V9S8 (P1) was studied in HSE06, where its calculated band gap Eg equals 0.7 eV.
AgPdSn (Pmc21) (on the lattice of AgInSn) was studied in HISS, where its calculated band gap Eg equals 0.0 eV.
ordered Sr₀.₅Ca₀.₅Y₂S₄ (R3m, No. 160) was studied in HSE06, where its calculated band gap Eg equals 3.5 eV.
Sm2ThS5 (Pnma) was studied in HSE06 (remark: 4f levels left out), where its calculated band gap Eg equals 2.3 eV.
Within HSE12, NaMgSb (P4/nmm) is found to have a calculated band gap Eg of 1.8 eV.
Within PBEsol, BaLuIn2 (P4/mmm) is found to have a calculated band gap Eg of 0.0 eV.
Cu₃MnS₄ (P-43m, No. 215) was studied in HSE06, where its calculated band gap Eg equals 0.8 eV.
Mg₅Pd₆Au (Immm, No. 71) was studied in r2SCAN, where its calculated band gap Eg equals 0.0 eV.